Crystal, Symmetry, Case, Functional, Result
WGdBaKO₆, F4̄3m, -, r2SCAN meta-GGA, bulk modulus 144 GPa
RhSr₂, Fm3̄m, -, r2SCAN meta-GGA, states at the Fermi level 1.11 per eV per atom
GaYAg₂GeO₆, C2, at 3 gigapascals, HSE06 hybrid DFT, longest distance from Ge to its first shell of neighbours 1.949 Å; change in volume -3.149 %
Al₈Ag₂Cu₃, Cmmm, -, r2SCAN meta-GGA, mean Bader charge (Cu) -2.04 e; mean Bader charge (Ag) -2.64 e; mean Bader charge (Al) 1.42 e